We ran HSE06 hybrid DFT on CdOH [C2/m] and found that its theoretical monolayer energy gap is 2.01 eV. We ran HSE06 hybrid DFT on NaSbBr4 [C2/c] and found that its theoretical monolayer energy gap is 3.57 eV. We ran HSE06 hybrid DFT on InRhF6 [C2/m] and found that its theoretical monolayer energy gap is 4.00 eV. We ran HSE06 hybrid DFT on orthorhombic LaI₂Cl [Cmcm, #63] and found that its theoretical monolayer energy gap is 3.93 eV. We ran HSE06 hybrid DFT on Ca(OH)2 [P-3m1] and found that its theoretical monolayer energy gap is 5.20 eV. We ran HSE06 hybrid DFT on ZrNBr [R-3m] and found that its theoretical monolayer energy gap is 2.59 eV.